Computed values

Within LDA, a neutral Zr-on-Pd antisite defect in zirconium titanium palladium oxide (ZrTi$_{2}$PdO) [I4/mcm, no. 140] (supercell size: 30 atoms, reference: pure elements) (remark: doubtful: it includes the strain energy of another functional's geometry) is found to have an E$_{form}$ of 1.9 eV.